When Fe4Ge3 in P-3m1, #164 is calculated with DFT (r2SCAN), the unit cell volume (Z = 6) is 589.3 Å³ and the volume per atom is 14.03 Å³.

When RuPt4 in I4/mmm, #139 is calculated with SevenNet-0 (machine-learned potential), the unit cell volume (10 atoms) is 154.3 Å³ and the volume per atom is 15.43 Å³.

When Y3CuSe6 in P21/m, #11 is calculated with DFT (r2SCAN), the volume of the unit cell is 929.2 Å³, the number of atoms in the cell is 40 and the volume per atom is 23.23 Å³.

We ran DFT (r2SCAN) on Zr2CuSi in Pmmn, #59 and found that its unit-cell volume is 143.0 Å³, its number of atoms in the cell is 8 and its volume per atom is 17.88 Å³.